DFT results

cubic Bi1 Cs2 F6 Rb1 in Fm-3m, #225, (110) slab, terminated by 2 F over Cs2RbBiF2, from the bulk band edges / hybrid DFT (HSE06) / valence band maximum below the vacuum level: 6.34 eV
monoclinic Ca1 O4 W1 in P2/c, #13, (11-1) slab, terminated by O over O and O, from the bulk band edges / DFT (r2SCAN) / valence band maximum below the vacuum level: 7.72 eV
AgP2 in P21/c, (100) surface, ending in Ag over P, from the bulk band edges / DFT (r2SCAN) / valence band maximum below the vacuum level: 3.85 eV
tetragonal Ga1 I4 Na3 in I4/mmm, #139, (100) slab, film 9.6 angstroms in thickness / WC / valence band maximum below the vacuum level: 4.87 eV
hardystonite (Ca2ZnSi2O7), (110) slab, terminated by half a layer of Zn over 2 O, from the bulk band edges / DFT (r2SCAN) / valence band maximum below the vacuum level: 6.45 eV
triclinic Cu1 F6 Zr1 in P-1, #2, (111) slab, terminated by F over 2 F, from the bulk band edges / hybrid DFT (HSE06) / valence band maximum below the vacuum level: 9.31 eV
orthorhombic As1 Ge1 P1 Zn1 in I2_12_12_1, #24, (110) slab, terminated by ZnGeP2 over ZnGeAs2, from the bulk band edges / DFT (r2SCAN) / valence band maximum below the vacuum level: 5.26 eV
monoclinic Br1 Lu1 O3 Ti1 in C2/m, #12, (001) slab / DFT (r2SCAN) / valence band maximum below the vacuum level: 7.55 eV